DFT results

B2 PdBe (Pm-3m), (111) surface, ending in Be over Pd and, on the other side, ending in Pd over Be
functional: r2SCAN meta-GGA
average surface formation energy: 2.10 J/m^2
average tensile surface stress (τ11 + τ22)/2: 1.7 N/m

orthorhombic ZnP2 (100) (Pna21, #33), Zn termination above P
functional: r2SCAN meta-GGA
surface energy γ: 0.61 J/m^2

orthorhombic Cu2MnO4 (Fddd, #70)
functional: HSE06 hybrid DFT
calculated Eg (one spin channel): 3.08 eV

monoclinic ordered SrIn1.5Ga0.5 (Cm, #8)
functional: r2SCAN meta-GGA
C44: 28.7 GPa
C55: 21.6 GPa
C66: 28.7 GPa
C15: 0.3 GPa
C25: 8.1 GPa
C35: -3.2 GPa